At the DFT-PBEsol level, L12 ytterbium trialuminide shows a unit cell volume of 72.97 Å³, a number of atoms in the cell of 4 and a volume per atom of 18.24 Å³.